the YScO3(100)/MgAs4(100) heterojunction was studied in r2SCAN+rVV10 with HSE06 band edges, where its valence band step from MgAs4 to YScO3 equals -2.35 eV and its conduction band step from MgAs4 to YScO3 equals 2.55 eV. the MgAl2O4(110)/BiInO3(100) heterojunction was studied in r2SCAN+rVV10 with HSE06 band edges, where its valence band step from BiInO3 to MgAl2O4 equals -0.91 eV. the GaP(110)/AlInP2(100) [zincblende (110)] heterojunction, coincidence cell 3 was studied in r2SCAN+rVV10 with HSE06 band edges (remark: this method missed its lab check), where its valence band step from AlInP2 to GaP equals 0.18 eV and its conduction band step from AlInP2 to GaP equals 0.20 eV. Within r2SCAN+rVV10 with HSE06 band edges, P63/mmc WSe2(0001) on P4mm BaTiO3(100) is found to have a valence band step from BaTiO3 to WSe2 of 1.96 eV and a conduction band step from BaTiO3 to WSe2 of 0.0929 eV. Within r2SCAN+rVV10 with HSE06 band edges, the Si(100)/PbSe(100) heterojunction is found to have a valence band step from PbSe to Si of -0.29 eV. the Ba3SiO5(001)/WO3(001) heterojunction was studied in r2SCAN+rVV10 with HSE06 band edges, where its valence band step from WO3 to Ba3SiO5 equals 1.35 eV and its conduction band step from WO3 to Ba3SiO5 equals 4.63 eV. Within HSE06 hybrid DFT, the AlAs(100)/GaAs(100) heterojunction, coincidence cell 2 is found to have a valence band step from GaAs to AlAs of -0.54 eV. Experimentally, the interface of GaAs with AlAs has a valence band offset of 0.42 eV (GaAs's edge is the higher). the LaScO3(001)/BaSnO3(110) heterojunction was studied in r2SCAN+rVV10 with HSE06 band edges (remark: this method missed its lab check), where its valence band step from BaSnO3 to LaScO3 equals 0.46 eV.